DFT results

PET-MAD, harmonic, at constant volume, on a structure that the potential relaxed and DFT didn't run on CaTi2N3 [P-3m1] finished: harmonic heat capacity at 298 K by a learned potential = 113.4 J/(mol K)
a learned potential, harmonic, at constant volume, on a structure that the potential relaxed and DFT didn't run on strontium iron oxide (SrFe₂O₄) [#36] finished: harmonic heat capacity at 298 K by a learned potential = 137.2 J/(mol K)
a learned potential, harmonic, at constant volume, on a structure that the potential relaxed and DFT didn't run on lithium chromium oxide (Li₃Cr₂O₅) [#1] finished: harmonic heat capacity at 298 K by a learned potential = 180 J/(mol K)
a learned potential, harmonic, at constant volume, on a structure that the potential relaxed and DFT didn't run on barium strontium oxide (BaSrO₂) [#194] finished: harmonic heat capacity at 298 K by a learned potential = 90.4 J/(mol K)
a learned potential, harmonic, at constant volume, on a structure that the potential relaxed and DFT didn't run on Cs2AgAlC6 [Pmm2] finished: harmonic heat capacity at 298 K by a learned potential = 191 J/(mol K)
a learned potential, harmonic, at constant volume, on a structure that the potential relaxed and DFT didn't run on Mg₂B₃H₁₃ [#5] finished: harmonic heat capacity at 298 K by a learned potential = 184 J/(mol K)
a learned potential, harmonic, at constant volume, on a structure that the potential relaxed and DFT didn't run on Ga-Al compound Ga₃Al [#8] finished: harmonic heat capacity at 298 K by a learned potential = 94.4 J/(mol K)
a learned potential, harmonic, at constant volume, on a structure that the potential relaxed and DFT didn't run on SCl₄ [#217] finished: harmonic heat capacity at 298 K by a learned potential = 113.0 J/(mol K)
a learned potential, harmonic, at constant volume, on a structure that the potential relaxed and DFT didn't run on cobalt aluminum silicide (CoAlSi) [#62] finished: harmonic heat capacity at 298 K by a learned potential = 63.0 J/(mol K)
a learned potential, harmonic, at constant volume, on a structure that the potential relaxed and DFT didn't run on LiYPd2Bi2 [P63/mmc] finished: harmonic heat capacity at 298 K by a learned potential = 143.4 J/(mol K)
a learned potential, harmonic, at constant volume, on a structure that the potential relaxed and DFT didn't run on sodium beryllium fluoride (Na₂BeF₄) [#15] finished: harmonic heat capacity at 298 K by a learned potential = 137.9 J/(mol K)
a learned potential, harmonic, at constant volume, on a structure that the potential relaxed and DFT didn't run on Li₂NaKS₂O₈ [#143] finished: harmonic heat capacity at 298 K by a learned potential = 238 J/(mol K)
a learned potential, harmonic, at constant volume, on a structure that the potential relaxed and DFT didn't run on potassium barium tin sulfide (K₂BaSnS₄) [#8] finished: harmonic heat capacity at 298 K by a learned potential = 186.4 J/(mol K)
PET-MAD, harmonic, at constant volume, on a structure that the potential relaxed and DFT didn't run on PbBi2Po2Te2 [R-3m] finished: harmonic heat capacity at 298 K by a learned potential = 172.9 J/(mol K)
a learned potential, harmonic, at constant volume, on a structure that the potential relaxed and DFT didn't run on Cs2AgGaF6 [Fm-3m] finished: harmonic heat capacity at 298 K by a learned potential = 223 J/(mol K)
a learned potential, harmonic, at constant volume, on a structure that the potential relaxed and DFT didn't run on TiPO₃F₃ [#2] finished: harmonic heat capacity at 298 K by a learned potential = 136.8 J/(mol K)
a learned potential, harmonic, at constant volume, on a structure that the potential relaxed and DFT didn't run on cesium erbium zinc telluride (CsErZnTe₃) [#63], element: Cs finished: harmonic heat capacity at 298 K by a learned potential = 146.4 J/(mol K)
a learned potential, harmonic, at constant volume, on a structure that the potential relaxed and DFT didn't run on Ta₂CsO₅H [#109] finished: harmonic heat capacity at 298 K by a learned potential = 162.0 J/(mol K)
a learned potential, harmonic, at constant volume, on a structure that the potential relaxed and DFT didn't run on zirconium nickel antimonide (Zr₃Ni₃Sb₄) [#220], element: Sb finished: harmonic heat capacity at 298 K by a learned potential = 235 J/(mol K)
a learned potential, harmonic, at constant volume, on a structure that the potential relaxed and DFT didn't run on Zr₂NCl₂ [#164] finished: harmonic heat capacity at 298 K by a learned potential = 106.5 J/(mol K)
a learned potential, harmonic, at constant volume, on a structure that the potential relaxed and DFT didn't run on Ba2Ga2H9F [R3] finished: harmonic heat capacity at 298 K by a learned potential = 189 J/(mol K)
a learned potential, harmonic, at constant volume, on a structure that the potential relaxed and DFT didn't run on K3Au4 [R-3m] finished: harmonic heat capacity at 298 K by a learned potential = 170.8 J/(mol K)
PET-MAD, harmonic, at constant volume, on a structure that the potential relaxed and DFT didn't run on potassium niobium technetium telluride (K₂Nb₃Tc₃Te₆) [#174] finished: harmonic heat capacity at 298 K by a learned potential = 336 J/(mol K)
a learned potential, harmonic, at constant volume, on a structure that the potential relaxed and DFT didn't run on Hf-Ir compound Hf₃Ir [#121] finished: harmonic heat capacity at 298 K by a learned potential = 97.6 J/(mol K)